DFT results

Fr2GeF6 [Fm-3m] was studied in HSE, where its calculated least direct gap equals 8.25 eV, its density equals 5.20 g/cm³ and its energy above competing phases equals -79 meV/atom.
Within r²SCAN, Li2SiO3 [Cmc21] is found to have an electronic permittivity by r2SCAN of 2.55.
Cu2SiSe3 [C2] was studied in r2SCAN+rVV10, where its volume equals 20.4 Å³/atom.
K4PdSe4 [Ama2] was studied in r2SCAN+rVV10, where its energy of formation equals -0.97 eV/atom.